formula & symmetry & method & TO(Γ) frequency [cm^-1] & experimental value \\
\hline
CaF2 & Fm-3m & rVV10 & 257 & zone-centre TO phonon = 259 cm⁻¹ (fluorite, F1u mode, infrared) \\